First-principles data

## CuCrO$_4$ (copper chromium oxide) in C2/c, monoclinic
r²SCAN results
cell volume per atom: 14.5 Å3/atom